Calculated properties

1. amorphous HfSiO4, interstitial F, mean over sites: HSE06 (remark: this method failed its lab check; a learned potential made the glass; the carrier often lies away from the defect) (0/-1) acceptor level above the valence band 1.01 eV, (0/-1) acceptor level below the conduction band 4.93 eV
2. orthorhombic Mg2SnGeN4 (Pmn21, No. 31), Sn-site vacancy: r2SCAN with HSE06 band edges (remark: further charges may be stable) (+1/0) donor level above the valence band 1.82 eV, (+1/0) donor level below the conduction band 0.91 eV, (0/-1) acceptor level above the valence band 2.10 eV, (0/-1) acceptor level below the conduction band 0.63 eV, (-1/-2) double acceptor level above the valence band 2.12 eV, (-1/-2) double acceptor level below the conduction band 0.61 eV
3. LiAlSi2O6 (C2/c), Al on Si's site: HSE06 (remark: further charges may be stable) (0/-1) acceptor level above the valence band 1.35 eV, (0/-1) acceptor level below the conduction band 6.19 eV
4. Zn8TeSe7 (F-43m), Te on Zn's site, site 16e at 0.62 0.62 0.62: r2SCAN with HSE06 band edges (remark: further charges may be stable) (+2/+1) double donor level above the valence band 0.21 eV, (+2/+1) double donor level below the conduction band 1.91 eV, (+1/0) donor level above the valence band 0.65 eV, (+1/0) donor level below the conduction band 1.47 eV, (0/-1) acceptor level above the valence band 1.79 eV, (0/-1) acceptor level below the conduction band 0.33 eV
5. tetragonal Sr4SbAsO (I4mm, No. 107), Li substitutional on Sr, site multiplicity 4, Wyckoff letter b, coordinates 0, 0.5, 0.16: r2SCAN+rVV10 with HSE06 band edges (remark: further charges may be stable) (0/-1) acceptor level above the valence band 0.15 eV, (0/-1) acceptor level below the conduction band 1.59 eV
6. alpha-TiNI (Pmmn), O on I's site: r2SCAN+rVV10 with HSE06 band edges (0/-1) acceptor level above the valence band 0.00 eV, (0/-1) acceptor level below the conduction band 0.54 eV
7. monoclinic Ge(TeO3)2 (P21/c, No. 14), Cr substitutional on Te: r2SCAN with HSE06 band edges (-1/-2) double acceptor level above the valence band 4.65 eV, (-1/-2) double acceptor level below the conduction band 0.73 eV
8. tetragonal ZnGa2Se4 (P-42m, No. 111), antisite Se on the Zn sublattice: DD-RSH-CAM (+2/+1) double donor level above the valence band 0.54 eV, (+2/+1) double donor level below the conduction band 2.06 eV, (+1/0) donor level above the valence band 0.90 eV, (+1/0) donor level below the conduction band 1.70 eV, (0/-1) acceptor level above the valence band 1.99 eV, (0/-1) acceptor level below the conduction band 0.61 eV
9. cubic Ba2TiSnO6 (Fm-3m, No. 225), Fe substitutional on Sn: r2SCAN with HSE06 band edges (remark: further charges may be stable) (-1/-2) double acceptor level above the valence band 3.02 eV, (-1/-2) double acceptor level below the conduction band 1.47 eV
10. beta-RbSmMo2O8, Sm-site vacancy: r2SCAN with HSE06 band edges (remark: further charges may be stable; 4f levels left out) (+1/0) donor level above the valence band 1.01 eV, (+1/0) donor level below the conduction band 4.10 eV, (0/-1) acceptor level above the valence band 2.23 eV, (0/-1) acceptor level below the conduction band 2.87 eV, (-1/-2) double acceptor level above the valence band 2.45 eV, (-1/-2) double acceptor level below the conduction band 2.65 eV
11. monoclinic AgMgGaSe3 (Cm, No. 8), Al substitutional on Mg: DD-RSH-CAM (+1/0) donor level above the valence band 1.83 eV, (+1/0) donor level below the conduction band 0.03 eV
12. orthorhombic Y4N2S3 (Pnnm, No. 58), S-site vacancy, 4g site at (0.3, 0.8, 0): HSE06 (remark: further charges may be stable) (+2/+1) double donor level above the valence band 1.93 eV, (+2/+1) double donor level below the conduction band 0.20 eV, (+1/0) donor level above the valence band 2.07 eV, (+1/0) donor level below the conduction band 0.05 eV
13. sinoite (Si2N2O), C substitutional on N neighboring a H interstitial: r²SCAN (remark: C_N–H_i(-2) is lower with its parts further apart) (0/-2) transition level above the valence band 4.80 eV
14. a-ZnSnO3, O-site vacancy, ⟨…⟩ over sites: r²SCAN (remark: the same calculation in HSE06 failed its lab check; a learned potential made the glass; only 2 of 6 sites gave a value) (0/-2) transition level above the valence band 2.39 eV
15. orthorhombic Cd2ZnSe3 (Imm2, No. 44), Li substitutional on Zn: r2SCAN+rVV10 with HSE06 band edges (remark: further charges may be stable) (0/-1) acceptor level above the valence band 0.11 eV, (0/-1) acceptor level below the conduction band 1.60 eV
16. ferroelectric LiNbO3 (R3c, No. 161), In substitutional on Li: r2SCAN with HSE06 band edges (remark: further charges may be stable) (+2/+1) double donor level above the valence band 4.43 eV, (+2/+1) double donor level below the conduction band 0.60 eV
17. cubic Y2O3 (Ia-3), F on O's site next to N on O's site: r²SCAN (+3/+1) transition level above the valence band 0.63 eV, (+1/0) donor level above the valence band 1.39 eV, (0/-2) transition level above the valence band 4.58 eV
18. monoclinic Nb2SiTe4 (P21/c, No. 14), H interstitial: r2SCAN+rVV10 with HSE06 band edges (+1/0) donor level above the valence band 0.16 eV, (+1/0) donor level below the conduction band 0.22 eV
19. β-Ga2O3 (C2/m), S on O's site next to interstitial Ga: HSE06 (remark: at or just beyond a band edge in HSE06) (+1/-1) transition level above the valence band 4.50 eV, (+1/-1) transition level below the conduction band -0.31 eV
20. polar orthorhombic HfO2 (Pca21, No. 29), La substitutional on Hf neighboring an Y substitutional on Hf: r²SCAN (remark: the host may rearrange around La_Hf–Y_Hf(+2); the host may rearrange around La_Hf–Y_Hf(+1)) (+2/+1) double donor level above the valence band -0.16 eV
21. monoclinic K2Si2O5 (Cc, No. 9), N substitutional on O, site 4a: 0.18 0.17 0.32: HSE06 (0/-1) acceptor level above the valence band 2.34 eV, (0/-1) acceptor level below the conduction band 3.83 eV
22. orthorhombic HfS3 (Cmcm, No. 63), Hf-site vacancy: r2SCAN+rVV10 with HSE06 band edges (remark: further charges may be stable) (+2/+1) double donor level above the valence band 0.15 eV, (+2/+1) double donor level below the conduction band 1.64 eV, (+1/-1) transition level above the valence band 0.63 eV, (+1/-1) transition level below the conduction band 1.16 eV, (-1/-2) double acceptor level above the valence band 1.30 eV, (-1/-2) double acceptor level below the conduction band 0.49 eV
23. monoclinic La4Al2O9 (P21/c, No. 14), La-site vacancy, Wyck. 4e, frac. coords [0.17, 0.63, 0.57]: r2SCAN with HSE06 band edges (remark: further charges may be stable) (+2/+1) double donor level above the valence band 1.20 eV, (+2/+1) double donor level below the conduction band 4.52 eV, (+1/0) donor level above the valence band 1.31 eV, (+1/0) donor level below the conduction band 4.41 eV
24. orthorhombic SrMgF4 (Cmc21, No. 36), interstitial F: r2SCAN with HSE06 band edges (+1/0) donor level above the valence band 1.19 eV, (+1/0) donor level below the conduction band 7.93 eV, (0/-1) acceptor level above the valence band 2.46 eV, (0/-1) acceptor level below the conduction band 6.67 eV